First-principles data

Formula & Space group & Theory & Calculated band gap [eV] \\
\hline
tetragonal C$_{6}$LuY$_{2}$ & I4/mmm & DFT-r2SCAN & 0.0 \\